DFT results

With r²SCAN + spin-orbit coupling, we obtain for valence-band holes in TaRhGe (Pnma, no. 62) (remark: The undoped crystal's own electrons and holes change the coefficient by 10 μV/K or more up to 10²¹ per cm³ at 300 K, up to 10²¹ at 600 K and up to 10²¹ at 900 K, and the second set's often at heavier doping and lower temperature too. Those values hang on the overlap, and on giving electrons and holes the same relaxation time. HSE06 gives these bands no gap) a largest ratio of power factor to scattering time at room temperature of 3.3 ×10¹⁰ W/(m K² s), a largest ratio of power factor to scattering time at 600 K of 3.5 ×10¹⁰ W/(m K² s) and a largest ratio of power factor to scattering time at 900 K of 2.8 ×10¹⁰ W/(m K² s).
Calculations on holes in Sr2MgBi2 (Cmc21) with HSE06 + spin-orbit coupling yield a largest ratio of power factor to scattering time at room temperature of 3.7 ×10¹⁰ W/(m K² s), a largest ratio of power factor to scattering time at 600 K of 11 ×10¹⁰ W/(m K² s) and a largest ratio of power factor to scattering time at 900 K of 18 ×10¹⁰ W/(m K² s).
With r²SCAN + spin-orbit coupling, we obtain for holes in MoCr2Si6 (C222) (remark: The undoped crystal's own electrons and holes change the coefficient by 10 μV/K or more up to 10¹⁹ per cm³ at 600 K and up to 10²⁰ at 900 K, and the second set's often at heavier doping and lower temperature too. Those values hang on the gap, and on giving electrons and holes the same relaxation time. HSE06 gives these bands a gap of 1.10 eV) a largest ratio of power factor to scattering time at room temperature of 12 ×10¹⁰ W/(m K² s), a largest ratio of power factor to scattering time at 600 K of 38 ×10¹⁰ W/(m K² s) and a largest ratio of power factor to scattering time at 900 K of 60 ×10¹⁰ W/(m K² s).
Calculations on valence-band holes in Li₂GeO₃ (Cmc2₁, no. 36) with r²SCAN + spin-orbit coupling yield a largest ratio of power factor to scattering time at room temperature of 24 ×10¹⁰ W/(m K² s), a largest ratio of power factor to scattering time at 600 K of 32 ×10¹⁰ W/(m K² s) and a largest ratio of power factor to scattering time at 900 K of 30 ×10¹⁰ W/(m K² s).
Calculations on n-type carriers in double perovskite Sr₂CdTeO₆ with r²SCAN + spin-orbit coupling yield a largest ratio of power factor to scattering time at 600 K of 7.5 ×10¹⁰ W/(m K² s) and a largest ratio of power factor to scattering time at 900 K of 13 ×10¹⁰ W/(m K² s).
Calculations on holes in CdSbS2Br (C2/m) with r²SCAN + spin-orbit coupling yield a largest ratio of power factor to scattering time at room temperature of 14 ×10¹⁰ W/(m K² s), a largest ratio of power factor to scattering time at 600 K of 25 ×10¹⁰ W/(m K² s) and a largest ratio of power factor to scattering time at 900 K of 35 ×10¹⁰ W/(m K² s).
Calculations on valence-band holes in HgCdTe₂ (Cm, no. 8) with HSE06 + spin-orbit coupling yield a largest ratio of power factor to scattering time at room temperature of 4.9 ×10¹⁰ W/(m K² s), a largest ratio of power factor to scattering time at 600 K of 14 ×10¹⁰ W/(m K² s) and a largest ratio of power factor to scattering time at 900 K of 27 ×10¹⁰ W/(m K² s).
With HSE06 + spin-orbit coupling, we obtain for n-type carriers in Y₄Te₃S₄ (C2/m, no. 12) a largest ratio of power factor to scattering time at room temperature of 38 ×10¹⁰ W/(m K² s), a largest ratio of power factor to scattering time at 600 K of 69 ×10¹⁰ W/(m K² s) and a largest ratio of power factor to scattering time at 900 K of 85 ×10¹⁰ W/(m K² s).
With r²SCAN + spin-orbit coupling, we obtain for valence-band holes in Nb₂Co₂GaBi (I4̄2d, no. 122) (remark: The undoped crystal's own electrons and holes change the coefficient by 10 μV/K or more up to 10¹⁹ per cm³ at 900 K, and the second set's often at heavier doping and lower temperature too. Those values hang on the gap, and on giving electrons and holes the same relaxation time. HSE06 gives these bands a gap of 1.25 eV) a largest ratio of power factor to scattering time at room temperature of 35 ×10¹⁰ W/(m K² s), a largest ratio of power factor to scattering time at 600 K of 61 ×10¹⁰ W/(m K² s) and a largest ratio of power factor to scattering time at 900 K of 67 ×10¹⁰ W/(m K² s).
Calculations on n-type carriers in half-Heusler LiAlSi with HSE06 + spin-orbit coupling yield a largest ratio of power factor to scattering time at room temperature of 7.7 ×10¹⁰ W/(m K² s), a largest ratio of power factor to scattering time at 600 K of 21 ×10¹⁰ W/(m K² s) and a largest ratio of power factor to scattering time at 900 K of 43 ×10¹⁰ W/(m K² s).
With r²SCAN + spin-orbit coupling, we obtain for valence-band holes in LaYO₃ (Imma, no. 74) a largest ratio of power factor to scattering time at room temperature of 13 ×10¹⁰ W/(m K² s), a largest ratio of power factor to scattering time at 600 K of 26 ×10¹⁰ W/(m K² s) and a largest ratio of power factor to scattering time at 900 K of 32 ×10¹⁰ W/(m K² s).
Calculations on valence-band holes in InAl(BO₃)₂ (R3̄, no. 148) with r²SCAN + spin-orbit coupling yield a largest ratio of power factor to scattering time at room temperature of 33 ×10¹⁰ W/(m K² s), a largest ratio of power factor to scattering time at 600 K of 51 ×10¹⁰ W/(m K² s) and a largest ratio of power factor to scattering time at 900 K of 55 ×10¹⁰ W/(m K² s).
Calculations on electrons in HfTi2Ni4Sb4 (I-42m) with r²SCAN + spin-orbit coupling (remark: The undoped crystal's own electrons and holes change the coefficient by 10 μV/K or more up to 10¹⁸ per cm³ at 600 K and up to 10¹⁹ at 900 K, and the second set's often at heavier doping and lower temperature too. Those values hang on the gap, and on giving electrons and holes the same relaxation time. HSE06 gives these bands a gap of 0.88 eV) yield a largest ratio of power factor to scattering time at room temperature of 12 ×10¹⁰ W/(m K² s), a largest ratio of power factor to scattering time at 600 K of 34 ×10¹⁰ W/(m K² s) and a largest ratio of power factor to scattering time at 900 K of 56 ×10¹⁰ W/(m K² s).
Calculations on valence-band holes in InGeTe₃ (R3̄, no. 148) with r²SCAN + spin-orbit coupling (remark: The undoped crystal's own electrons and holes change the coefficient by 10 μV/K or more up to 10¹⁹ per cm³ at 900 K, and the second set's often at heavier doping and lower temperature too. Those values hang on the gap, and on giving electrons and holes the same relaxation time. r2SCAN usually makes a gap too narrow. HSE06 gives these bands a gap of 0.95 eV) yield a maximum power factor per unit relaxation time (PF/τ) for Seebeck magnitudes ≥ 100 μV/K at room temperature of 12 ×10¹⁰ W/(m K² s).
With r²SCAN + spin-orbit coupling, we obtain for valence-band holes in orthorhombic LaInO₃ (Pnma, no. 62) a largest ratio of power factor to scattering time at room temperature of 17 ×10¹⁰ W/(m K² s), a largest ratio of power factor to scattering time at 600 K of 29 ×10¹⁰ W/(m K² s) and a largest ratio of power factor to scattering time at 900 K of 31 ×10¹⁰ W/(m K² s).
Calculations on holes in Cu2HgO4 (I41/a) with HSE06 + spin-orbit coupling yield a largest ratio of power factor to scattering time at room temperature of 11 ×10¹⁰ W/(m K² s), a largest ratio of power factor to scattering time at 600 K of 18 ×10¹⁰ W/(m K² s) and a largest ratio of power factor to scattering time at 900 K of 21 ×10¹⁰ W/(m K² s).